1. Ti$_2$SnSiO$_8$ (space group I$\bar{4}$m2): PBE volume of the unit cell 266.7 Å³, number of formula units Z 2, volume per atom 11.11 Å³